Formula	Space group	Functional	Result
NaCl-type rubidium iodide	-	rev-vdW-DF2	conventional cell volume 392.0 Å³; number of formula units Z 4
MoRu	P-6m2, no. 187	DFT-LDA	conventional cell volume 27.94 Å³; number of atoms in the cell 2
Na6ZnSb2	C2/m, no. 12	GGA-PBEsol	conventional cell volume 498.4 Å³; number of formula units Z 2
RbTl2GaF6	P21/c, no. 14	r2SCAN meta-GGA	conventional cell volume (Z = 2) 365.0 Å³